| crystal | symmetry | functional | result |
|---|---|---|---|
| CoNi$_3$Ru$_6$ | P4mm, no. 99 | SevenNet-l3i5 (machine-learned potential) | unit-cell volume (10 atoms) 128.6 Å³ |
| FeSiY | P4/nmm, no. 129 | r²SCAN | unit-cell volume (6 atoms) 110.3 Å³ |
| Ag$_2$PdY | Pmmn, no. 59 | r²SCAN | unit-cell volume 152.0 Å³; number of atoms in the cell 8 |
| MgRhTiTl | F$\bar{4}$3m, no. 216 | HSE | unit-cell volume 268.4 Å³; number of formula units Z 4 |
| Fe$_5$Ni$_3$ | P4/mmm, no. 123 | r²SCAN | unit-cell volume (8 atoms) 90.96 Å³ |
| Al$_2$Sc$_5$Zr | Pbam, no. 55 | r²SCAN | unit-cell volume 345.6 Å³; number of formula units Z 2; volume per atom 21.60 Å³ |
| SrYPt4Si4 | P4mm | r²SCAN | unit-cell volume 177.3 Å³; number of atoms in the cell 10; volume per atom 17.73 Å³ |
| Al$_2$GaInN$_{12}$Sc$_8$ | P$\bar{1}$, no. 2 | r²SCAN | unit-cell volume (Z = 1) 259.5 Å³ |
| FeCo2Pb3 | Pmma | r²SCAN | unit-cell volume (Z = 2) 242.3 Å³ |
| InPbSb$_2$ | R$\bar{3}$m, no. 166 | PET-OMat-S (machine-learned potential) | unit-cell volume (hexagonal axes, 12 atoms) 368.8 Å³; volume per atom 30.73 Å³ |
| CsBaUO4 | I4mm | r2SCAN+U | unit-cell volume 274.1 Å³; number of atoms in the cell 14; volume per atom 19.58 Å³ |
| AsCaLi | P4/nmm, no. 129 | PET-MAD-S 1.6 (machine-learned potential) | unit-cell volume (6 atoms) 168.8 Å³; volume per atom 28.14 Å³ |
| RbLi2AsCl6 | R-3 | GGA-PBEsol | unit-cell volume (hexagonal axes, 30 atoms) 799.6 Å³ |
| AlNaSe$_2$ | C2/c, no. 15 | GGA-PBEsol | unit-cell volume (Z = 4) 384.5 Å³; volume per atom 24.03 Å³ |
| IrTi | Cmmm, no. 65 | r²SCAN | unit-cell volume 118.7 Å³; number of atoms in the cell 8 |
| MoReS$_3$Te | P3m1, no. 156 | rVV10 | unit-cell volume 119.7 Å³; number of atoms in the cell 6; volume per atom 19.96 Å³ |
| GePbSe$_4$Zn | I222, no. 23 | r²SCAN | unit-cell volume (Z = 2) 371.7 Å³ |
| LuI3O9 | P21/c | HSE | unit-cell volume 824.0 Å³; number of atoms in the cell 52 |
| Mn$_3$O$_7$Zn | R$\bar{3}$, no. 148 | r²SCAN | unit-cell volume (hexagonal axes, Z = 6) 701.6 Å³ |
| Ba₂HfNbO₆ | #123 | r2SCAN+rVV10 | unit-cell volume 141.0 Å³; number of formula units Z 1; volume per atom 14.10 Å³ |
| NbS$_{12}$V$_3$ | P1, no. 1 | rev-vdW-DF2 | unit-cell volume 277.5 Å³; number of formula units Z 1; volume per atom 17.35 Å³ |
| Ti4Ru2CoCu | Amm2 | GGA-PBEsol | unit-cell volume 219.2 Å³; number of formula units Z 2; volume per atom 13.70 Å³ |
| Nb2ReNi9 | C2/m | r²SCAN | unit-cell volume 283.7 Å³; number of atoms in the cell 24 |
| I$_2$Sr | Pbca, no. 61 | r²SCAN | unit-cell volume 1025 Å³; number of formula units Z 8 |
| Cs$_3$H$_6$In | Fm$\bar{3}$m, no. 225 | r²SCAN | unit-cell volume (40 atoms) 872.8 Å³ |
| In$_2$SSe | Pmn2$_1$, no. 31 | GGA-PBEsol | unit-cell volume 194.8 Å³; number of formula units Z 2; volume per atom 24.35 Å³ |
| Ba$_2$Br$_2$Cu$_3$O$_4$ | I4/mmm, no. 139 | r2SCAN+rVV10 | unit-cell volume (Z = 2) 444.6 Å³ |
| MnPtSb | P4$_2$/mmc, no. 131 | rev-vdW-DF2 | unit-cell volume (Z = 2) 122.1 Å³ |
| Ag$_5$LaSe$_4$ | C2/m, no. 12 | r²SCAN | unit-cell volume (Z = 2) 491.5 Å³ |
| B$_2$In | P6/mmm, no. 191 | LDA | unit-cell volume (Z = 1) 33.59 Å³ |
| BiSbSeTe$_2$ | C2/m, no. 12 | r2SCAN+D3(BJ) | unit-cell volume (Z = 4) 639.9 Å³ |
| STeTl | P2$_1$/c, no. 14 | GGA-PBEsol | unit-cell volume (Z = 4) 332.5 Å³ |